Computed values

[vdW-DF2] Hg5S4Te (R3m): unit cell volume (hexagonal axes) = 955.5 Å³, number of formula units Z = 3, volume per atom = 31.85 Å³
[r2SCAN+rVV10] La5AgSe8 (I-4): unit cell volume = 735.0 Å³, number of atoms in the cell = 28, volume per atom = 26.25 Å³